Simulation summary

formula & symmetry & functional & result \\
\hline
B3 ZnO & - & GGA-PBEsol & conventional cell volume 94.73 Å³; number of formula units Z 4; volume per atom 11.84 Å³ \\
trigonal BAl$_{2}$Sb$_{2}$As & P3m1 & SevenNet-0 (machine-learned potential) & volume of the conventional unit cell 283.1 Å³; number of formula units Z 2 \\
Ti4C2AsTe & P-6m2 & r²SCAN & cell volume (Z = 1) 113.4 Å³; volume per atom 14.17 Å³ \\
trigonal Ni$_{13}$Pt$_{11}$ & P$\bar{3}$m1 & r²SCAN & unit cell volume 316.1 Å³; number of atoms in the cell 24 \\
hexagonal Sc$_{6}$RhTe$_{2}$ & P$\bar{6}$2m & r²SCAN+rVV10 & cell volume 196.2 Å³; number of atoms in the cell 9; volume per atom 21.80 Å³ \\
trigonal CoSe & P$\bar{3}$m1 & r²SCAN+rVV10 & conventional cell volume 82.88 Å³; number of atoms in the cell 4; volume per atom 20.72 Å³ \\
orthorhombic Co$_{2}$C & Pnnm & r²SCAN & volume of the unit cell 53.25 Å³; number of atoms in the cell 6 \\
cubic Ir$_{3}$Ru & Pm$\bar{3}$m & DFT-LDA & unit cell volume 55.01 Å³; number of formula units Z 1 \\
monoclinic RbTlBeBr$_{4}$ & P2$_{1}$/m & r²SCAN+rVV10 & unit cell volume (Z = 2) 432.3 Å³ \\
monoclinic Cu$_{3}$La$_{2}$AlO$_{6}$ & C2/m & PBE+U & unit cell volume (Z = 2) 371.2 Å³; volume per atom 15.47 Å³ \\
CaSn2 & P-3m1 & r²SCAN & unit-cell volume (Z = 1) 91.26 Å³ \\
orthorhombic PbGeSe$_{2}$ & Pmc2$_{1}$ & DFT-LDA & unit cell volume 194.6 Å³; number of atoms in the cell 8 \\
trigonal Cu$_{2}$FeAlO$_{4}$ & P312 & r²SCAN & unit-cell volume 254.7 Å³; number of atoms in the cell 24 \\
trigonal HfV$_{2}$TaN$_{4}$ & P3m1 & GGA-PBE & volume of the unit cell 160.4 Å³; number of atoms in the cell 16 \\
SrZn4Si2 & Cmmm & r²SCAN & volume of the unit cell 247.4 Å³; number of formula units Z 2; volume per atom 17.67 Å³ \\
monoclinic Hf$_{3}$TiS$_{6}$Se$_{2}$ & C2/m & rev-vdW-DF2 & unit cell volume 525.7 Å³; number of formula units Z 2 \\
Ru & Fm-3m & GGA-PBE & volume of the unit cell (4 atoms) 55.28 Å³; volume per atom 13.82 Å³ \\
tetragonal Ga$_{2}$Al & P4/mmm & rev-vdW-DF2 & volume of the unit cell 56.31 Å³; number of atoms in the cell 3; volume per atom 18.77 Å³ \\
orthorhombic YMnIr & Imma & r²SCAN & unit cell volume 215.8 Å³; number of formula units Z 4 \\
orthorhombic Ga$_{4}$As$_{2}$Se$_{3}$ & Imm2 & r²SCAN+rVV10 & volume of the conventional unit cell (Z = 2) 429.7 Å³ \\
orthorhombic ordered Hf$_{1.5}$Ti$_{0.5}$ON$_{2}$ & Ibca & r²SCAN & unit cell volume 968.0 Å³; number of atoms in the cell 80; volume per atom 12.10 Å³ \\
B2 YAu & Pm-3m & GGA-PBE & cell volume 46.83 Å³; number of atoms in the cell 2 \\
trigonal ScGe$_{2}$SbTe$_{5}$ & P3m1 & rev-vdW-DF2 & unit-cell volume (Z = 1) 262.3 Å³ \\
cubic TiPdZn$_{2}$ & F$\bar{4}$3m & r²SCAN+SOC & volume of the conventional unit cell (Z = 4) 231.8 Å³ \\
monoclinic GaB$_{4}$P$_{5}$ & Cm & GGA-PBEsol & cell volume V (20 atoms) 259.5 Å³ \\
monoclinic In$_{8}$Ga$_{3}$N$_{11}$ & P2$_{1}$ & r²SCAN & unit cell volume (Z = 2) 629.6 Å³ \\
LaSnSbO6 & #149 & HSE & unit-cell volume (9 atoms) 128.0 Å³; volume per atom 14.22 Å³ \\
Sc2Si2O7 & P-1 & r²SCAN & unit-cell volume 481.4 Å³; number of atoms in the cell 44 \\
cubic BaMgZn$_{2}$ & Fm$\bar{3}$m & GGA-PBEsol & cell volume V (Z = 4) 390.6 Å³; volume per atom 24.41 Å³ \\
tetragonal Mn$_{2}$Ga & I4/mmm & GGA-PBEsol & conventional cell volume 68.10 Å³; number of atoms in the cell 6; volume per atom 11.35 Å³ \\
triclinic Co$_{2}$Sb$_{3}$As & P$\bar{1}$ & r²SCAN & unit cell volume 226.2 Å³; number of formula units Z 2 \\
monoclinic Ca$_{2}$Al$_{3}$InO$_{8}$ & Pm & rMS-RPBEl & conventional cell volume 163.7 Å³; number of formula units Z 1 \\